First-principles data

DFT (r2SCAN) run on MoReO6 [P4mm] finished: cell volume = 107.8 Å³, number of formula units Z = 1
SevenNet-l3i5 (machine-learned potential) run on Nb2Al2Mg3BaO12 [I4mm] finished: unit cell volume = 549.1 Å³, number of atoms in the cell = 40, volume per atom = 13.73 Å³
r2SCAN+U+rVV10 run on MnNH·NH3 [P21/c] finished: unit cell volume (28 atoms) = 259.3 Å³
vdW-DF-cx run on Ta2Tl4S11 [P-1] finished: volume of the unit cell = 850.3 Å³, number of formula units Z = 2
DFT (r2SCAN) run on Ti2ScKO6 [Pmm2] finished: unit-cell volume (10 atoms) = 124.8 Å³
PBE+D3(BJ) run on ZrSSe [P3m1] finished: conventional cell volume = 69.26 Å³, number of atoms in the cell = 3
r2SCAN+rVV10 run on Pt3CTe [P-3] finished: conventional cell volume = 758.8 Å³, number of formula units Z = 8
DFT (r2SCAN) run on Sr2CmOsO6 [P21/c] finished: unit-cell volume = 285.4 Å³, number of atoms in the cell = 20
DFT (r2SCAN) run on NiY2S [Cmcm] finished: cell volume = 334.2 Å³, number of atoms in the cell = 16, volume per atom = 20.89 Å³
PET-OMAD-S (machine-learned potential) run on CuZnS2 [P-4m2] finished: volume of the conventional unit cell = 72.07 Å³, number of formula units Z = 1
BEEF-vdW run on RuTa2Ge2 [P4/mbm] finished: cell volume V (Z = 2) = 162.6 Å³
DFT (r2SCAN) run on Ti2CeO6 [C2/c] finished: cell volume (36 atoms) = 423.4 Å³
DFT (r2SCAN) run on HfSi2O6 [C2/c] finished: unit cell volume (Z = 4) = 455.4 Å³
vdW-DF3-opt1 run on δ-HfN finished: volume of the conventional unit cell (Z = 4) = 91.37 Å³
DFT (r2SCAN) run on chalcopyrite CdGeAs2 [I-42d] finished: unit-cell volume = 404.2 Å³, number of atoms in the cell = 16
DFT (r2SCAN) run on Bi2CaO5 [Pbca] finished: cell volume V = 983.0 Å³, number of formula units Z = 8
DFT-PBEsol run on Sn2ZnCdO6 [R3] finished: conventional cell volume (hexagonal axes, 30 atoms) = 362.9 Å³
PET-OMat-S (machine-learned potential) run on Ru7Ni2 [Immm] finished: cell volume = 238.1 Å³, number of atoms in the cell = 18
hybrid DFT (HSE06) run on La3SbO3 [C2/m] finished: conventional cell volume (Z = 4) = 617.7 Å³
DFT-PBEsol run on Ga3FeLa3Ge2 [P-62m] finished: unit cell volume = 189.8 Å³, number of atoms in the cell = 9
DFT (r2SCAN) run on Mg4Pt2AlSi [P-6m2] finished: volume of the conventional unit cell (Z = 1) = 138.2 Å³, volume per atom = 17.27 Å³
DFT (r2SCAN) run on GaInRh2Sc4 [R-3m] finished: unit-cell volume (hexagonal axes) = 444.2 Å³, number of formula units Z = 3, volume per atom = 18.51 Å³
DFT (r2SCAN) run on SrAl9ZrO15(BO3) [P63/m] finished: unit cell volume (60 atoms) = 564.0 Å³, volume per atom = 9.400 Å³
DFT-PBEsol run on Co2AgTa [P4/mmm] finished: unit cell volume = 52.38 Å³, number of atoms in the cell = 4
MACE-MPA-0 (machine-learned potential) run on L21 VGaFe2 finished: volume of the conventional unit cell (Z = 4) = 192.0 Å³, volume per atom = 12.00 Å³
DFT (r2SCAN) run on SnMg5Sc6 [Cmmm] finished: cell volume (24 atoms) = 548.2 Å³
DFT-PBEsol run on CaAl2Si2-type Cd2BaAs2 finished: cell volume V = 133.6 Å³, number of atoms in the cell = 5
r2SCAN+rVV10 run on PaBa2Cs3Te6 [C2/m] finished: conventional cell volume = 1080 Å³, number of formula units Z = 2
DFT (r2SCAN) run on TaZrSr2O6 [Fm-3m] finished: volume of the unit cell (Z = 4) = 547.1 Å³
DFT (r2SCAN) run on cubic Ti2C finished: unit-cell volume (Z = 16) = 642.2 Å³
r2SCAN+rVV10 run on K2LiCdBr5 [Cmc21] finished: unit cell volume (Z = 4) = 1049 Å³
CHGNet 0.3.0 (machine-learned potential) run on SrB6 [Pm-3m] finished: volume of the conventional unit cell = 73.87 Å³, number of formula units Z = 1, volume per atom = 10.55 Å³